Computed values

C14 ZrAl<sub>2</sub> (No. 194) / RPBE / unit-cell volume: 217.1 Å³ / number of atoms in the cell: 12 / volume per atom: 18.09 Å³
BaGa<sub>3</sub>Ge (barium gallium germanide) (No. 107) / PET-MAD-S 1.6 (machine-learned potential) / cell volume V (10 atoms): 225.3 Å³
Ti-Al compound Ti<sub>3</sub>Al<sub>2</sub> (No. 166) / r²SCAN / conventional cell volume (hexagonal axes): 247.6 Å³ / number of atoms in the cell: 15
K<sub>5</sub>Fe<sub>7</sub>O<sub>13</sub> (potassium iron oxide) (No. 196) / r2SCAN+U / unit cell volume (200 atoms): 3652 Å³